DFT results

## P2TeS6 (R3, No. 146), vacancy on the sulfur sublattice (V_S), Wyckoff position 9b at (0, 0.68, 0.14)
HSE results
remark: further charges may be stable; From another starting structure this defect rearranged the whole cell, so a lower form exists, its energies are upper limits, and its levels may be wrong
ε(+2/0) − Ev: 0.33 eV
Ec − ε(+2/0): 1.66 eV
ε(0/-2) − Ev: 1.04 eV
Ec − ε(0/-2): 0.95 eV

## InNi8Tl7Na8F48 (P312, No. 149)
HSE results
formation energy from the elements: -2.3 eV atom⁻¹